Within HSE06 hybrid DFT, interstitial Cr paired with a substitutional C dopant in diamond cubic Si [Fd-3m] is found to have a total magnetic moment in charge state +1 of 5 Bohr magnetons and a total magnetic moment in charge state 0 of 4 Bohr magnetons.